First-principles data

Compound, Symmetry, Functional, Result
CrBaSe3, C2221, r2SCAN+rVV10, Ba 5d projected DOS at the Fermi level (states/eV per Ba atom) 0.10; Cr 3d projected DOS at the Fermi level (states/eV per Cr atom) 0.33; Se 4p projected DOS at the Fermi level (states/eV per Se atom) 0.68
AgMgSb, F-43m, r2SCAN+rVV10, Ag 4d projected DOS at the Fermi level (states/eV per Ag atom) 0.036; Sb 5s projected DOS at the Fermi level (states/eV per Sb atom) 0.017; Sb 5p projected DOS at the Fermi level (states/eV per Sb atom) 0.17
IrRh9Mg2, P4/mmm, DFT-r2SCAN, Rh 4d projected DOS at the Fermi level (states/eV per Rh atom) 1.07; Ir 5d projected DOS at the Fermi level (states/eV per Ir atom) 1.22
Pd2Sr8P, C2/m, r2SCAN+rVV10, Sr 4d projected DOS at the Fermi level (states/eV per Sr atom) 0.71; Pd 4d projected DOS at the Fermi level (states/eV per Pd atom) 0.060; P 3p projected DOS at the Fermi level (states/eV per P atom) 0.24
CuNi2CoSc4, R-3m, DFT-r2SCAN, Sc 3d projected DOS at the Fermi level (states/eV per Sc atom) 0.45; Co 3d projected DOS at the Fermi level (states/eV per Co atom) 0.24; Ni 3d projected DOS at the Fermi level (states/eV per Ni atom) 0.33; Cu 3d projected DOS at the Fermi level (states/eV per Cu atom) 0.11
Ga6Fe6Dy, Immm, DFT-r2SCAN, Dy 5d projected DOS at the Fermi level (states/eV per Dy atom) 0.38; Fe 3d projected DOS at the Fermi level (states/eV per Fe atom) 0.48; Ga 4s projected DOS at the Fermi level (states/eV per Ga atom) 0.024; Ga 4p projected DOS at the Fermi level (states/eV per Ga atom) 0.26
Ga2CoLa, Cmmm, DFT-r2SCAN, La 5d projected DOS at the Fermi level (states/eV per La atom) 0.59; La 4f projected DOS at the Fermi level (states/eV per La atom) 0.074; Co 3d projected DOS at the Fermi level (states/eV per Co atom) 0.79; Ga 4s projected DOS at the Fermi level (states/eV per Ga atom) 0.013; Ga 4p projected DOS at the Fermi level (states/eV per Ga atom) 0.37
Pt7Ni5, Pm, DFT-r2SCAN, Ni 3d projected DOS at the Fermi level (states/eV per Ni atom) 0.74; Pt 5d projected DOS at the Fermi level (states/eV per Pt atom) 0.69
Cu4Pd15Mg, P4/mmm, DFT-r2SCAN, Pd 4d projected DOS at the Fermi level (states/eV per Pd atom) 1.22; Cu 3d projected DOS at the Fermi level (states/eV per Cu atom) 0.16
ZnMn2N, C2/m, DFT-r2SCAN, Mn 3d projected DOS at the Fermi level (states/eV per Mn atom) 0.24; Zn 3d projected DOS at the Fermi level (states/eV per Zn atom) 0.005; N 2p projected DOS at the Fermi level (states/eV per N atom) 0.073
AgPuNa2Sb2, Pmc21, r2SCAN+rVV10, Pu 6d projected DOS at the Fermi level (states/eV per Pu atom) 0.067; Pu 5f projected DOS at the Fermi level (states/eV per Pu atom) 1.10; Ag 4d projected DOS at the Fermi level (states/eV per Ag atom) 0.018; Sb 5s projected DOS at the Fermi level (states/eV per Sb atom) 0.001; Sb 5p projected DOS at the Fermi level (states/eV per Sb atom) 0.076
Tl2Ra3O6, I4/mmm, DFT-r2SCAN, Tl 6s projected DOS at the Fermi level (states/eV per Tl atom) 0.022; Tl 6p projected DOS at the Fermi level (states/eV per Tl atom) 0.009; Ra 6d projected DOS at the Fermi level (states/eV per Ra atom) 0.003; O 2p projected DOS at the Fermi level (states/eV per O atom) 0.11
YSc3Ir4, P4/mmm, DFT-r2SCAN, Y 4d projected DOS at the Fermi level (states/eV per Y atom) 0.11; Sc 3d projected DOS at the Fermi level (states/eV per Sc atom) 0.12; Ir 5d projected DOS at the Fermi level (states/eV per Ir atom) 0.33
Sc5CP2, Pbam, DFT-r2SCAN, Sc 3d projected DOS at the Fermi level (states/eV per Sc atom) 0.77; C 2p projected DOS at the Fermi level (states/eV per C atom) 0.092; P 3p projected DOS at the Fermi level (states/eV per P atom) 0.044
Sn2GaMg, P4/mmm, DFT-r2SCAN, Ga 4s projected DOS at the Fermi level (states/eV per Ga atom) 0.14; Ga 4p projected DOS at the Fermi level (states/eV per Ga atom) 0.28; Sn 5s projected DOS at the Fermi level (states/eV per Sn atom) 0.093; Sn 5p projected DOS at the Fermi level (states/eV per Sn atom) 0.45
Ca2Pd3CuSi4, P-4m2, DFT-r2SCAN, Ca 3d projected DOS at the Fermi level (states/eV per Ca atom) 0.39; Pd 4d projected DOS at the Fermi level (states/eV per Pd atom) 0.22; Cu 3d projected DOS at the Fermi level (states/eV per Cu atom) 0.16; Si 3p projected DOS at the Fermi level (states/eV per Si atom) 0.50
InPt2Sr, Pmma, DFT-r2SCAN, Sr 4d projected DOS at the Fermi level (states/eV per Sr atom) 0.28; Pt 5d projected DOS at the Fermi level (states/eV per Pt atom) 0.39; In 5s projected DOS at the Fermi level (states/eV per In atom) 0.058; In 5p projected DOS at the Fermi level (states/eV per In atom) 0.47
Ca2La2Co, P4/mmm, DFT-r2SCAN, Ca 3d projected DOS at the Fermi level (states/eV per Ca atom) 0.49; La 5d projected DOS at the Fermi level (states/eV per La atom) 1.01; La 4f projected DOS at the Fermi level (states/eV per La atom) 0.095; Co 3d projected DOS at the Fermi level (states/eV per Co atom) 0.35
AlWV2, Ama2, DFT-r2SCAN, V 3d projected DOS at the Fermi level (states/eV per V atom) 1.28; W 5d projected DOS at the Fermi level (states/eV per W atom) 0.62; Al 3p projected DOS at the Fermi level (states/eV per Al atom) 0.20
TcRe, P-6m2, DFT-r2SCAN, Re 5d projected DOS at the Fermi level (states/eV per Re atom) 0.62; Tc 4d projected DOS at the Fermi level (states/eV per Tc atom) 0.80
Bi2AsS, R-3m, r2SCAN+rVV10, Bi 6s projected DOS at the Fermi level (states/eV per Bi atom) 0.009; Bi 6p projected DOS at the Fermi level (states/eV per Bi atom) 0.70; As 4s projected DOS at the Fermi level (states/eV per As atom) 0.077; As 4p projected DOS at the Fermi level (states/eV per As atom) 0.098; S 3p projected DOS at the Fermi level (states/eV per S atom) 0.14
Hf, Fmm2, DFT-r2SCAN, Hf 5d projected DOS at the Fermi level (states/eV per Hf atom) 1.05
CrMn2Ge, F-43m, DFT-r2SCAN, Mn 3d projected DOS at the Fermi level (states/eV per Mn atom) 0.47; Cr 3d projected DOS at the Fermi level (states/eV per Cr atom) 0.38; Ge 4s projected DOS at the Fermi level (states/eV per Ge atom) 0.019; Ge 4p projected DOS at the Fermi level (states/eV per Ge atom) 0.20
NiMgLa2Ca, P4/mmm, DFT-r2SCAN, Ca 3d projected DOS at the Fermi level (states/eV per Ca atom) 0.66; La 5d projected DOS at the Fermi level (states/eV per La atom) 1.48; La 4f projected DOS at the Fermi level (states/eV per La atom) 0.10; Ni 3d projected DOS at the Fermi level (states/eV per Ni atom) 0.38
MgSr6Ba3, P21/m, DFT-r2SCAN, Ba 5d projected DOS at the Fermi level (states/eV per Ba atom) 0.63; Sr 4d projected DOS at the Fermi level (states/eV per Sr atom) 0.59
BaSrCuGe2Si, Fmmm, DFT-r2SCAN, Ba 5d projected DOS at the Fermi level (states/eV per Ba atom) 0.17; Sr 4d projected DOS at the Fermi level (states/eV per Sr atom) 0.20; Cu 3d projected DOS at the Fermi level (states/eV per Cu atom) 0.044; Ge 4s projected DOS at the Fermi level (states/eV per Ge atom) 0.004; Ge 4p projected DOS at the Fermi level (states/eV per Ge atom) 0.17; Si 3p projected DOS at the Fermi level (states/eV per Si atom) 0.14
Cu2NiSc3, Cmmm, DFT-r2SCAN, Sc 3d projected DOS at the Fermi level (states/eV per Sc atom) 0.65; Ni 3d projected DOS at the Fermi level (states/eV per Ni atom) 0.36; Cu 3d projected DOS at the Fermi level (states/eV per Cu atom) 0.10
InZnIrLa2, P21/m, DFT-r2SCAN, La 5d projected DOS at the Fermi level (states/eV per La atom) 0.62; La 4f projected DOS at the Fermi level (states/eV per La atom) 0.079; Ir 5d projected DOS at the Fermi level (states/eV per Ir atom) 0.31; Zn 3d projected DOS at the Fermi level (states/eV per Zn atom) 0.012; In 5s projected DOS at the Fermi level (states/eV per In atom) 0.018; In 5p projected DOS at the Fermi level (states/eV per In atom) 0.70
Al7Ag2Gd3, R-3m, DFT-r2SCAN, Gd 5d projected DOS at the Fermi level (states/eV per Gd atom) 0.62; Gd 4f projected DOS at the Fermi level (states/eV per Gd atom) 0.040; Ag 4d projected DOS at the Fermi level (states/eV per Ag atom) 0.042; Al 3p projected DOS at the Fermi level (states/eV per Al atom) 0.21
MgAg9Al2, P4/mmm, DFT-r2SCAN, Ag 4d projected DOS at the Fermi level (states/eV per Ag atom) 0.043; Al 3p projected DOS at the Fermi level (states/eV per Al atom) 0.59
ZnSc2, Pnma, DFT-r2SCAN, Sc 3d projected DOS at the Fermi level (states/eV per Sc atom) 0.44; Zn 3d projected DOS at the Fermi level (states/eV per Zn atom) 0.012
PtIrLa4, C2/m, DFT-r2SCAN, La 5d projected DOS at the Fermi level (states/eV per La atom) 1.02; La 4f projected DOS at the Fermi level (states/eV per La atom) 0.096; Ir 5d projected DOS at the Fermi level (states/eV per Ir atom) 0.14; Pt 5d projected DOS at the Fermi level (states/eV per Pt atom) 0.083